Calculated properties

cubic CuI (111)B on Ag2BaSnS4 (100), coincidence cell 2 by r2SCAN+rVV10 => work of separation per unit area 0.277 J/m^2, d_min (film–substrate) 2.15 Å, interface dipole barrier 0.618 eV
SiC (111)B [F-43m] on Cu2O (111), coincidence cell 2 by r2SCAN+rVV10 => work of separation per unit area 2.56 J/m^2, d_min (film–substrate) 1.67 Å, interface dipole barrier -0.0194 eV
TbAs (100) on Bi2Al4O9 (100) by r2SCAN+rVV10 (remark: this method failed a lab check: work of separation) => work of separation per unit area 0.208 J/m^2
MnIr (110) on WO3 (001) by r2SCAN+rVV10 (remark: this method failed a lab check: work of separation) => work of separation per unit area 1.32 J/m^2
Cr (111) on BaCu2Se2 (101) by r2SCAN+rVV10 (remark: this method failed a lab check: work of separation) => work of separation per unit area 2.00 J/m^2
K2O (110) on Na2S (110), coincidence cell 3 by r2SCAN+rVV10 => work of separation per unit area 0.888 J/m^2, d_min (film–substrate) 2.54 Å, interface dipole barrier -2.07 eV
Ag (111) on InGaZnO4 (11-20) by r2SCAN+rVV10 (remark: this method failed a lab check: work of separation) => work of separation per unit area 1.11 J/m^2
Fm-3m Ir(110) on Im-3 CoSb3(110) by r2SCAN+rVV10 (remark: this method failed a lab check: work of separation) => work of separation per unit area 3.91 J/m^2
NdB6 (111) on AlAsO4 (0001) by r2SCAN+rVV10 (remark: this method failed a lab check: work of separation) => work of separation per unit area 0.73 J/m^2
Tl(0001) on Ta-ended TaN(10−12) (tungsten carbide structure) by r2SCAN+rVV10 => interface separation energy 2.10 J/m^2, metal–substrate work of adhesion W_a (not exceeding 2σ_metal) 0.938 J/m^2, contact angle 0 °, interfacial distance 2.21 Å
Bi2O3 (11-1) on Lu2Si2O7 (110) by r2SCAN+rVV10 => work of separation per unit area 0.825 J/m^2, d_min (film–substrate) 2.21 Å, interface dipole barrier -1.30 eV
ilmenite-type CaSnO3 (10-14) on CdZnTe2 (100) [zincblende (110)] by r2SCAN+rVV10 => work of separation per unit area 0.492 J/m^2, d_min (film–substrate) 2.19 Å, interface dipole barrier -0.439 eV
I4/mmm SrO2(001) on P-3m1 Sm2O2S(0001) by r2SCAN+rVV10 => work of separation per unit area 0.780 J/m^2, d_min (film–substrate) 2.57 Å, interface dipole barrier -0.444 eV
Pd5B2 (11-1) on RbBr (100) by r2SCAN+rVV10 (remark: this method failed a lab check: work of separation) => work of separation per unit area 0.59 J/m^2
Ag (100) on PbZrO3 (001) by r2SCAN+rVV10 (remark: this method failed a lab check: work of separation) => work of separation per unit area 1.05 J/m^2
Si3Ge (112) [diamond structure (110)] on InGaP2 (112) [zincblende (110)] by r2SCAN+rVV10 => work of separation per unit area 2.43 J/m^2, d_min (film–substrate) 2.28 Å, interface dipole barrier 0.210 eV
Im-3m Na(110) on P63/mmc Dy(10-11) by r2SCAN+rVV10 => work of separation per unit area 1.01 J/m^2, d_min (film–substrate) 3.49 Å, Φ(Na) − Φ(Dy) -0.365 eV
TmAu (110) on InSe (0001) [P-6m2] by r2SCAN+rVV10 (remark: this method failed a lab check: work of separation) => work of separation per unit area 1.40 J/m^2
V3Sn (110) on TiS3 (001) by r2SCAN+rVV10 (remark: this method failed a lab check: work of separation) => work of separation per unit area 4.63 J/m^2
P-3m1 Pr2O2Se(01-11) on C2/m GaTe(20-1) by r2SCAN+rVV10 => work of separation per unit area 0.32 J/m^2, d_min (film–substrate) 3.24 Å, interface dipole barrier 0.05 eV
Im-3m Nb(110) on P63/mmc Mg(0001), fit 2 by r2SCAN+rVV10 => work of separation per unit area 2.64 J/m^2, d_min (film–substrate) 2.96 Å, Φ(Nb) − Φ(Mg) 0.766 eV
Cu (111) bonded to Ti-terminated Ti2SC (0001) by r2SCAN+rVV10 => interface separation energy 4.07 J/m^2, metal–substrate work of adhesion W_a (not exceeding 2σ_metal) 3.71 J/m^2, contact angle 0 °, interfacial distance 2.28 Å
P212121 BaGeO3(001) on I4/mmm Sr4P2O(101) by r2SCAN+rVV10 => work of separation per unit area 0.729 J/m^2, d_min (film–substrate) 2.45 Å, interface dipole barrier -0.662 eV
rhombohedral MoS2 (0001) on hexagonal BN (0001) by r2SCAN+rVV10 => work of separation per unit area 0.341 J/m^2, d_min (film–substrate) 3.37 Å, interface dipole barrier 0.238 eV